With HSE, we obtain for Na(H₃PO₄)(HSO₄) [P2₁, no. 4] a high-frequency dielectric constant ε∞ of 2.24, an index of refraction (n) of 1.50, an optical anisotropy Δn of 0.047, a sub-bandgap reflectance of 0.040 and an αe of 10.7 Å³ per formula unit. Calculations on monoclinic GeP [C2/m] with r2SCAN+rVV10 yield a conduction-band effective mass of 0.43 mₑ. Calculations on BaCaAg₂As₂ [P3̄m1, no. 164] (uniaxially strained by +0.75% along [112̄0]) with HSE yield a cell volume per atom of 25 Å^3/atom. With r2SCAN+rVV10 with HSE06 band edges, we obtain for Pt(111)/CaO(001) an n-SBH of 3.35 eV. Calculations on zinc-blende GaAs [F-43m] (+6.75% shear strain between [001] and [110]) with PET-OMAD-S (machine-learned potential) yield a strain energy per atom of 15.99 meV/atom and a stress in shear of 3.308 GPa. With r²SCAN, we obtain for the (110) surface of Sr₈Pd₂₃NbO₃₂ [Imm2, no. 44] a surface formation energy of 1.5 J/m². Calculations on the (001) surface of Te₂Se [P2₁2₁2, no. 18] with r²SCAN yield a valence band maximum below the vacuum level of 5.4 eV. With HSE06 + spin-orbit coupling, we obtain for holes in Ga₂Se₂S [Cc, no. 9] a thermoelectric power at 300 K and a carrier density of 1e+18 cm⁻³ of 516 μV K⁻¹, a thermoelectric power at 300 K and a carrier density of 1e+19 cm⁻³ of 321 μV K⁻¹, a thermoelectric power at 300 K and a carrier density of 1e+20 cm⁻³ of 151 μV K⁻¹ and a thermoelectric power at 300 K and a carrier density of 1e+21 cm⁻³ of 60 μV K⁻¹. With r2SCAN shifted to the HSE06 gap + spin-orbit coupling, we obtain for AgPbScF₆ [P3̄1c, no. 163] a long-wavelength index of refraction of 1.62, a high-frequency dielectric constant ε∞ of 2.62, a n(589 nm) of 1.64, an optical anisotropy Δn in the long-wavelength limit of 0.015, a 589 nm birefringence of 0.015 and an Abbe number of 44. With r²SCAN, we obtain for MgZr₂In₂ [P4/mbm, no. 127] a Zr 4d orbital occupancy per atom of 3.2, an occupied Zr 4d band center relative to the Fermi level of -1.54 eV, an In 5s orbital occupancy per atom of 1.2, an occupied In 5s band center relative to the Fermi level of -6.18 eV, an In 5p orbital occupancy per atom of 2.7 and an occupied In 5p band center relative to the Fermi level of -2.42 eV. With anisotropic Eliashberg theory in r2SCAN, we obtain for Li₄Cu₃ [P6/mmm, no. 191] (spin-orbit: if heavy) an anisotropic Eliashberg Tc (r2SCAN, with any spin-orbit correction) of 0.2 K. With r²SCAN, we obtain for Ca₂CoIr₃Ga₄ [P4̄m2, no. 115] a formation energy of -0.5 eV atom⁻¹. Calculations on BaTiIr [P4/nmm, no. 129] with r²SCAN yield an unsigned quadrupole coupling constant (QCC) of Ti of 14.8 MHz and a highest-frequency Ti NQR line of 3.17 MHz. Calculations on Mg₄PdAl [I422, no. 97] with r²SCAN yield a Pd 4d orbital occupancy per atom of 9.6, an occupied Pd 4d band center relative to the Fermi level of -3.60 eV, an Al 3p orbital occupancy per atom of 3.5 and an occupied Al 3p band center relative to the Fermi level of -2.81 eV. With r2SCAN+U, we obtain for ZnNiTi(PO₄)₃ [R3c, no. 161] a g(EF) of 0.086 per eV per atom. Calculations on HfWO₄ [P2₁/c, no. 14] with r²SCAN yield a cell volume per atom of 11 Å^3/atom.